Computed values

InP (space group P-6m2); GGA-PBEsol; unit cell volume (2 atoms): 42.98 Å³; volume per atom: 21.49 Å³
HOF (space group P212121); SCAN+rVV10; unit cell volume: 100.8 Å³; number of atoms in the cell: 12
Ag5Al2 (space group I4/mmm); r2SCAN+SOC; unit cell volume (14 atoms): 231.1 Å³; volume per atom: 16.51 Å³
ordered Ga0.5Al1.5O3 (space group R3); MACE-MPA-0 (machine-learned potential); unit cell volume (hexagonal axes, 30 atoms): 270.9 Å³; volume per atom: 9.031 Å³
ZrO(SO4) (space group Cmc21); r2SCAN+D4; unit cell volume: 449.7 Å³; number of formula units Z: 4
YVSi3 (space group P63/mmc); GGA-PBE; unit cell volume: 169.0 Å³; number of formula units Z: 2
NbAs2O6 (space group Pbca); SevenNet-l3i5 (machine-learned potential); unit cell volume: 518.7 Å³; number of formula units Z: 4
Cu5SeS4 (space group C2/m); r2SCAN+rVV10; unit cell volume (80 atoms): 1366 Å³
Rh2GeAs (space group Pmc21); MACE-MPA-0 (machine-learned potential); unit cell volume: 126.1 Å³; number of formula units Z: 2
Ge2ZrSnO6 (space group P4/mmm); SevenNet-l3i5 (machine-learned potential); unit cell volume: 135.9 Å³; number of atoms in the cell: 10
In2AgAu3Sn3 (space group P3m1); SevenNet-l3i5 (machine-learned potential); unit cell volume (Z = 1): 221.2 Å³
InCu (space group P63/mmc); MACE-MPA-0 (machine-learned potential); unit cell volume (4 atoms): 77.49 Å³; volume per atom: 19.37 Å³
Ba2Zn5Ge3 (space group P4mm); r2SCAN+rVV10; unit cell volume: 211.8 Å³; number of formula units Z: 1
Zn3BeS4 (space group Pmn21); r²SCAN; unit cell volume (Z = 2): 290.6 Å³
Y2Cr2S5 (space group Pbca); r2SCAN+rVV10; unit cell volume (Z = 8): 1425 Å³
Rb2Si3Te5 (space group C2/m); HSE06; unit cell volume (20 atoms): 705.7 Å³
FeSn (space group Cmmm); GGA-PBEsol; unit cell volume (Z = 6): 205.3 Å³; volume per atom: 17.11 Å³
WSiC2 (space group P3m1); SevenNet-0 (machine-learned potential); unit cell volume (Z = 2): 92.30 Å³; volume per atom: 11.54 Å³
NbOBrI (space group C2); PBE+D3(BJ); unit cell volume: 393.3 Å³; number of formula units Z: 4
Be2CdHgTe4 (space group I-4); HSE06; unit cell volume: 447.3 Å³; number of formula units Z: 2
SnGeSi8C10 (space group Pm); PET-MAD-S 1.6+D3(BJ) (machine-learned potential); unit cell volume: 219.3 Å³; number of formula units Z: 1
TiTaNb2 (space group Pmmm); r2SCAN+SOC; unit cell volume (4 atoms): 70.89 Å³; volume per atom: 17.72 Å³
MgCuGe (space group P4/nmm); r2SCAN+rVV10; unit cell volume: 96.84 Å³; number of atoms in the cell: 6
Ag2GeTeS2 (space group Cc); r²SCAN; unit cell volume (24 atoms): 600.2 Å³